AlScZnO₄ (Imma, no. 74), temperature: 300 K by r²SCAN → lattice thermal conductivity 15 W/(m K), isotopically pure lattice thermal conductivity 15 W/(m K), lattice thermal conductivity in 100 nm grains 8.1 W/(m K), lattice thermal diffusivity 5.3 mm²/s, isochoric heat capacity 2.85 MJ/(m³ K), heat capacity weighted anharmonic linewidth percent of frequency 1.7
orthorhombic CuSrO₂, temperature: 300 K by r²SCAN → lattice thermal conductivity 7.6 W/(m K), isotopically pure lattice thermal conductivity 7.6 W/(m K), lattice thermal conductivity in 100 nm grains 4.9 W/(m K), lattice thermal diffusivity 3.1 mm²/s, isochoric heat capacity 2.45 MJ/(m³ K), heat capacity weighted anharmonic linewidth percent of frequency 2.3
ZrVO4 (C2/m), at 600 K by r²SCAN+U → lattice thermal conductivity 3.1 W/(m K), isotopically pure lattice thermal conductivity 3.2 W/(m K), lattice thermal conductivity in 100 nm grains 2.7 W/(m K), lattice thermal diffusivity 1.1 mm²/s, isochoric heat capacity 2.89 MJ/(m³ K), heat capacity weighted anharmonic linewidth percent of frequency 6.3
MnV2TeO7 (P-1), at 300 K by r²SCAN+U → lattice thermal conductivity 4.9 W/(m K), isotopically pure lattice thermal conductivity 4.9 W/(m K), lattice thermal conductivity in 100 nm grains 3.0 W/(m K), lattice thermal diffusivity 2.1 mm²/s, isochoric heat capacity 2.37 MJ/(m³ K), heat capacity weighted anharmonic linewidth percent of frequency 1.9